Calculations on the YGe–AlGaN<sub>2</sub>(10-10) interface with r²SCAN yield an interfacial energy σ of 0.93 J/m^2. With r²SCAN, we obtain for the WB–AlSb(001) interface an interfacial energy σ of 1.42 J/m^2. With r²SCAN, we obtain for CoSi2 on Si(111), with segregated Bi an interfacial energy σ of 1.10 J/m^2. Calculations on the Ta<sub>5</sub>B<sub>6</sub>–In<sub>2</sub>AsP(001) interface with r²SCAN yield an interfacial energy σ of 1.27 J/m^2. With r²SCAN, we obtain for the AuCu–4H-SiC(0001) interface an interfacial energy σ of 1.68 J/m^2. Calculations on the Mo<sub>5</sub>Si<sub>3</sub>–Si(111) interface, with segregated Ir with r²SCAN yield an interfacial energy σ of 0.86 J/m^2. With r²SCAN, we obtain for the ReB<sub>2</sub>–Si(100) interface an interfacial energy σ of 2.58 J/m^2. With r²SCAN, we obtain for the ZrPd<sub>3</sub>–GaN(0001) interface an interfacial energy σ of 1.51 J/m^2.